Task: estimate the HISS result for Rb2NaRhF6(110) (space group Fm-3m, #225) (9.0 Å thick layer).
Answer: E_vac − E_CBM 2.33 eV